DFT results

Task: estimate the r²SCAN result for monoclinic As4TiW in Cm (remark: metallic, and in good metals electrons carry most of the heat).
Answer: bulk over shear modulus 1.32, longitudinal sound speed 5.60 km/s, transverse sound speed 3.44 km/s, mean sound speed 3.79 km/s, Debye temperature 437 K and minimum lattice thermal conductivity 1.0 W/(m K)

Task: estimate the r²SCAN result for hexagonal C2GaTa3 in P63/mmc (remark: metallic, and in good metals electrons carry most of the heat).
Answer: bulk over shear modulus 1.52, longitudinal sound speed 5.83 km/s, transverse sound speed 3.45 km/s, mean sound speed 3.82 km/s, Debye temperature 483 K and minimum lattice thermal conductivity 1.3 W/(m K)

Task: estimate the r²SCAN result for Y3Pd4As4 in Immm (remark: metallic, and in good metals electrons carry most of the heat).
Answer: bulk over shear modulus 2.41, longitudinal sound speed 4.76 km/s, transverse sound speed 2.46 km/s, mean sound speed 2.75 km/s, Debye temperature 308 K and minimum lattice thermal conductivity 0.76 W/(m K)

Q: What does r²SCAN give for monoclinic Ca2CuP2 in C2/m?
A: The bulk over shear modulus is 1.58, the longitudinal sound speed is 6.14 km/s, the transverse sound speed is 3.59 km/s, the mean sound speed is 3.98 km/s, the Debye temperature is 436 K and the minimum lattice thermal conductivity is 1.0 W/(m K).

Q: What does r²SCAN give for tetragonal GaLa2P3Pd4 in P-4m2 (remark: metallic, and in good metals electrons carry most of the heat)?
A: The bulk over shear modulus is 2.84, the longitudinal sound speed is 4.84 km/s, the transverse sound speed is 2.37 km/s, the mean sound speed is 2.66 km/s, the Debye temperature is 301 K and the minimum lattice thermal conductivity is 0.77 W/(m K).

Q: What does r2SCAN+rVV10 give for Sr5LaTe6 in C2/m (remark: metallic, and in good metals electrons carry most of the heat)?
A: The bulk over shear modulus is 1.65, the longitudinal sound speed is 3.76 km/s, the transverse sound speed is 2.18 km/s, the mean sound speed is 2.42 km/s, the Debye temperature is 218 K and the minimum lattice thermal conductivity is 0.41 W/(m K).

Q: What does r²SCAN give for orthorhombic Al12CrNi in Amm2 (remark: metallic, and in good metals electrons carry most of the heat)?
A: The bulk over shear modulus is 1.91, the longitudinal sound speed is 7.20 km/s, the transverse sound speed is 3.99 km/s, the mean sound speed is 4.45 km/s, the Debye temperature is 536 K and the minimum lattice thermal conductivity is 1.4 W/(m K).

Task: estimate the r²SCAN result for tetragonal ordered SrMg0.75Zn0.25 in P4/mmm (remark: metallic, and in good metals electrons carry most of the heat).
Answer: bulk over shear modulus 1.63, longitudinal sound speed 3.71 km/s, transverse sound speed 2.15 km/s, mean sound speed 2.39 km/s, Debye temperature 218 K and minimum lattice thermal conductivity 0.42 W/(m K)

Q: What does r²SCAN give for orthorhombic AgBaIn2Zn in Imm2 (remark: metallic, and in good metals electrons carry most of the heat)?
A: The bulk over shear modulus is 2.42, the longitudinal sound speed is 3.25 km/s, the transverse sound speed is 1.68 km/s, the mean sound speed is 1.88 km/s, the Debye temperature is 188 K and the minimum lattice thermal conductivity is 0.42 W/(m K).

Task: estimate the r²SCAN result for trigonal Ba4Ir2O9 in P-3m1 (remark: metallic, and in good metals electrons carry most of the heat).
Answer: bulk over shear modulus 1.84, longitudinal sound speed 4.63 km/s, transverse sound speed 2.60 km/s, mean sound speed 2.90 km/s, Debye temperature 343 K and minimum lattice thermal conductivity 0.87 W/(m K)

Task: estimate the r²SCAN result for cubic As7Ga8N in F-43m (remark: metallic, and in good metals electrons carry most of the heat).
Answer: bulk over shear modulus 1.64, longitudinal sound speed 5.10 km/s, transverse sound speed 2.95 km/s, mean sound speed 3.28 km/s, Debye temperature 353 K and minimum lattice thermal conductivity 0.80 W/(m K)

Task: estimate the r²SCAN result for V4CrRu in Cmmm (remark: metallic, and in good metals electrons carry most of the heat).
Answer: bulk over shear modulus 2.18, longitudinal sound speed 7.07 km/s, transverse sound speed 3.77 km/s, mean sound speed 4.21 km/s, Debye temperature 535 K and minimum lattice thermal conductivity 1.5 W/(m K)

Q: What does r2SCAN+rVV10 give for monoclinic Cs2FN2 in C2/m?
A: The bulk over shear modulus is 2.19, the longitudinal sound speed is 2.93 km/s, the transverse sound speed is 1.56 km/s, the mean sound speed is 1.75 km/s, the Debye temperature is 178 K and the minimum lattice thermal conductivity is 0.39 W/(m K).

Q: What does r²SCAN give for rhombohedral ZnGeF6 (zinc fluorogermanate) in R-3?
A: The bulk over shear modulus is 1.02, the longitudinal sound speed is 4.31 km/s, the transverse sound speed is 2.81 km/s, the mean sound speed is 3.08 km/s, the Debye temperature is 402 K and the minimum lattice thermal conductivity is 1.1 W/(m K).

Task: estimate the r²SCAN result for trigonal GaO3Si in P-31m.
Answer: bulk over shear modulus 1.99, longitudinal sound speed 7.90 km/s, transverse sound speed 4.33 km/s, mean sound speed 4.83 km/s, Debye temperature 639 K and minimum lattice thermal conductivity 1.8 W/(m K)

Task: estimate the r²SCAN result for rhombohedral Ga3Rh4Y in R-3m (remark: metallic, and in good metals electrons carry most of the heat).
Answer: bulk over shear modulus 2.85, longitudinal sound speed 4.86 km/s, transverse sound speed 2.38 km/s, mean sound speed 2.67 km/s, Debye temperature 322 K and minimum lattice thermal conductivity 0.88 W/(m K)